DFT results

WS2 on PtTeS | HSE06 with r²SCAN's spin-orbit shift | calculated lower sheet's gap 1.23 eV | calculated upper sheet's gap 2.04 eV
tetragonal BaZnPF (101) in P4/nmm, P-terminated, with ZnF beneath, from the bulk band edges | HSE06 hybrid DFT | surface ionization energy 4.5 eV
tetragonal Ca<sub>3</sub>Fe<sub>2</sub>Hf<sub>2</sub>SiO<sub>12</sub> in I4<sub>1</sub>/acd | r²SCAN+U | sizes of spin moments (with spin-orbit coupling, Fe) 3.78 μB
orthorhombic VAu<sub>5</sub> in Cmmm | r2SCAN meta-GGA | bulk modulus 147 GPa
B<sub>2</sub>BaMgO<sub>5</sub> in P2<sub>1</sub>/c, no. 14 | r2SCAN meta-GGA | mean Bader basin volume (Ba) 23.6 Å³ | mean Bader basin volume (Mg) 4.8 Å³ | mean Bader basin volume (B) 1.6 Å³ | mean Bader basin volume (O) 15.8 Å³
Hf2Mn2In in Cmmm | r2SCAN meta-GGA | plasma frequency 2.59 eV | rms Fermi velocity 2.67 ×10⁵ m/s | resistivity times mean free path 20.9 ×10⁻¹⁶ Ω m² | lowest plasma frequency 1.53 eV | highest plasma frequency 3.40 eV | resistivity times mean free path along best axis 12.7 ×10⁻¹⁶ Ω m²
Ge<sub>2</sub>Sb<sub>2</sub>Te<sub>5</sub> (0001)/MgO (100) interface | r²SCAN+rVV10 | work of separation 0.325 J/m² | shortest distance across 3.42 Å | interface dipole 0.0864 eV
hexagonal Sc<sub>3</sub>Hf<sub>2</sub>Ga<sub>3</sub> in P6<sub>3</sub>/mcm, no spin | r2SCAN meta-GGA | volume 20 Å³ per atom
2H-VSe2 in P63/mmc | r²SCAN+rVV10 | electron effective mass 1.30 electron masses
orthorhombic ScHfZr<sub>4</sub> in Immm | r2SCAN meta-GGA | plasma frequency 3.10 eV | rms Fermi velocity 4.18 ×10⁵ m/s | resistivity times mean free path 23.8 ×10⁻¹⁶ Ω m² | lowest plasma frequency 2.09 eV | highest plasma frequency 4.44 eV | resistivity times mean free path along best axis 13.6 ×10⁻¹⁶ Ω m²
cubic PdCu<sub>4</sub>Sb in F-43m | r2SCAN meta-GGA | states at Fermi level with spin-orbit coupling 0.37 per eV per atom
rhombohedral Zn<sub>3</sub>TeO<sub>6</sub> in R3 | r2SCAN meta-GGA | largest shear thickness coupling k2 2.6 % | largest clamped film e31f 0.71 C/m² | largest harvesting figure 4.5 GPa
orthorhombic Ta<sub>4</sub>RuRh<sub>3</sub>Ga<sub>2</sub>Al<sub>2</sub> in Imm2 | HSE06 hybrid DFT | calculated band gap 0.0 eV
tetragonal WNi<sub>6</sub>Rh in I4/mmm | r2SCAN meta-GGA | bulk modulus 238 GPa
cubic TiMnIrSi in F-43m, at 300 K | r2SCAN meta-GGA | median free path (heat carriers) 59 nm | median speed (heat carriers) 3.1 km/s | median lifetime (heat carriers) 16 ps
LaYTe3 in Cmcm, interstitial H, in the growth that favours it most | r²SCAN+rVV10 with HSE06 band edges | formation energy with Fermi level at valence band top (charge +1) 1.25 eV | formation energy with Fermi level at valence band top (charge -1) 1.79 eV
monoclinic Tl<sub>2</sub>Hg<sub>2</sub>PdCl<sub>8</sub> in C2/m | r²SCAN+rVV10 shifted to the HSE06 gap | refractive index at 589 nm (at 15° from c) 1.99 | refractive index at 589 nm (along b) 2.04 | refractive index at 589 nm (at 34° from a) 2.23
tetragonal Zr<sub>3</sub>SnO<sub>8</sub> in I-42m | r2SCAN meta-GGA | electron Frohlich coupling 3.14 | electron polaron binding 192 meV | electron polaron mass 2.1 m_e | hole Frohlich coupling 4.16 | hole polaron binding 257 meV | hole polaron mass 5.3 m_e
spinel Co<sub>3</sub>O<sub>4</sub>, at 600 K | r²SCAN+U | cubic forces at classical thermal displacements percent of harmonic 19 | four phonon percent of heat carrying phonons scattering 6 | tunnelling percent of conductivity 3
interface between PtRu and a-SiO<sub>2</sub> | r2SCAN meta-GGA (remark: a learned potential made the glass) | effective work function 4.92 eV | work function of the parted electrode 5.16 eV | unrelaxed work of separation 0.441 J/m²
monoclinic PtNiCu<sub>6</sub> (010) in C2/m, 5.5 Å film | HSE06 hybrid DFT (remark: doubtful) | density of states within about 0.2 eV of the Fermi level 0.282 states/eV per atom
chalcopyrite MgSiAs<sub>2</sub> (001), terminated by half a plane of As, with MgSi beneath, from the bulk band edges | HSE06 hybrid DFT | surface electron affinity 3.9 eV
monoclinic MgCd<sub>2</sub>Zn<sub>3</sub>S<sub>6</sub> in Cm | DFT (PBEsol) | static dielectric constant 9
monoclinic CdZn<sub>3</sub>SeS<sub>2</sub>Te in Cm | r2SCAN meta-GGA (remark: doubtful) | hole mass (harmonic mean over directions) 0.379 m_e